First-principles data

NaSi2N3 (Cmc21), at 300 K by r2SCAN -> frequency below which heat is carried (50%) 102 cm-1, frequency below which heat is carried (90%) 326 cm-1
Ag2MgGeO4 (I-4, #82) by rMS-RPBEl (remark: doubtful: it includes the strain energy of another functional's geometry) -> formation energy -1.20 eV per atom
Os4Cd3CuO14 (C2, #5) by r²SCAN+U -> formation energy -1.24 eV per atom
cubic NbC(100)/cubic ZrN(100) by r²SCAN+rVV10 -> work of separation 3.75 J/m², shortest distance across 2.23 Å, contact potential 1.60 eV
Pb23ZnO24 (Amm2) by HSE06+D3 -> calculated band gap with spin-orbit coupling 1.83 eV, density 9.50 g/cm³, energy above competing phases 23 meV/atom
Tl2BaTe2 (R-3m), temperature: 300 by r²SCAN+rVV10 -> lattice thermal conductivity in its best direction at 300 K by the Boltzmann equation in r2SCAN 1.18 W/(m K), mean lattice thermal conductivity with one isotope of each element at 300 K by the Boltzmann equation in r2SCAN 1.13 W/(m K), share of the heat-carrying phonons' scattering that is by four-phonon collisions at 300 K by the Boltzmann equation in r2SCAN 13.0 %, free path beyond which half of the heat is carried at 300 K by the Boltzmann equation in r2SCAN 8.9 nm, lattice thermal conductivity along a at 300 K by the Boltzmann equation in r2SCAN 1.18 W/(m K), lattice thermal conductivity along b at 300 K by the Boltzmann equation in r2SCAN 1.18 W/(m K)
infinite-layer SrCuO2 (P4/mmm), Sr 3d core level, reference: strontium, in space group 225 by r2SCAN -> binding energy from the Fermi level 131.26 eV, binding energy shift -2.94 eV, initial state part of the shift -4.13 eV, screening part of the shift 1.19 eV
MgPd6In8 (R-3) by r2SCAN -> states at the Fermi level per eV per atom of its element (Pd 4d) 0.16, states at the Fermi level per eV per atom of its element (In 5s) 0.053, states at the Fermi level per eV per atom of its element (In 5p) 0.28
GaSr3N3 (Pnma, #62) by HSE06 -> calculated least direct gap 2.07 eV, calculated band gap with spin-orbit coupling 2.07 eV
MoSiO2 (P3m1), at 1 GPa by r2SCAN -> density of states within about 0.2 eV of the Fermi level 0.297 states/eV per atom, mean Fermi velocity 5.924 10⁵ m/s
Pd2O2F3 (C2/c, #15) by r2SCAN -> field gradient Vzz (O) -19.4 ×10²¹ V/m², field gradient's asymmetry (O) 0.18, quadrupole coupling size (O) 12.0 MHz, highest NQR line (O) 3.57 MHz
Ir2SrBa2O9 (P63/mmc, #194), (0001) surface by r2SCAN -> surface ionization energy 4.69 eV
Au3Rb3As2 (R-3m, #166) by r²SCAN+rVV10 shifted to the HSE06 gap -> calculated onset above band gap 0.21 eV, onset of direct absorption at 10 per μm 2.39 eV, direct absorption at 589 nm 4.4 per μm, efficiency of an ideal solar cell 0.5 μm thick by direct absorption 21.3 %
ordered Sr0.25Ca0.75HfO3 (Pm, #6), n-type carriers by HSE06 + SOC -> highest power factor over relaxation time (300 K) 7.7 ×10¹⁰ W/(m K² s), highest power factor over relaxation time (600 K) 28 ×10¹⁰ W/(m K² s), highest power factor over relaxation time (900 K) 51 ×10¹⁰ W/(m K² s)
magnesiocoulsonite (V2MgO4), +1% isotropic strain within the (001) plane by PBEsol+DMFT (remark: not the ground state) -> largest lasting moment of a d shell in the paramagnet 1.921 μB, largest instantaneous moment of a d shell 2.140 μB
L10 ZnPt (P4/mmm, #123) by r2SCAN -> states at the Fermi level 0.21 per eV per atom
RuTm3 (Pnma, #62) by r2SCAN -> mean Bader basin volume (Tm) 21.7 Å³, mean Bader basin volume (Ru) 34.5 Å³
cubic Cu3Au(111)/monoclinic CuNbO3(021) by r²SCAN+rVV10 (remark: this method failed a lab check: work of separation) -> work of separation 0.95 J/m²
ordered Cd0.5Zn0.5O (P-4m2, #115) by r2SCAN -> nearest neighbours (Zn–O) 1.98 Å, nearest neighbours (Cd–O) 2.19 Å
In2GeS (I-42d, #122), n-type carriers by r²SCAN + SOC (remark: The undoped crystal's own electrons and holes change the coefficient by 10 μV/K or more up to 10¹⁸ per cm³ at 600 K and up to 10¹⁸ at 900 K, and the second set's often at heavier doping and lower temperature too. Those values hang on the gap, and on giving electrons and holes the same relaxation time. r2SCAN usually makes a gap too narrow. HSE06 gives these bands a gap of 0.70 eV) -> Seebeck coefficient at 300 K (doping 1e+18 per cm³) -123 μV/K, Seebeck coefficient at 300 K (doping 1e+19 per cm³) -41 μV/K
CuBi2SbO6 (P21/c, #14) by r2SCAN -> bulk modulus 76 GPa
SnHgAg2Te4 (I-4, #82), (110) surface by r²SCAN+rVV10 -> surface energy 0.41 J/m²
Al4AuPd3La2 (P-4m2, #115) by r2SCAN -> permittivity at 633 nm (ε1) -9.0, permittivity at 633 nm (ε2) 13
Zr3SSe5 (Cm) by r²SCAN+rVV10 -> mean distance from the Zr site to its 6 nearest neighbours 2.672 Å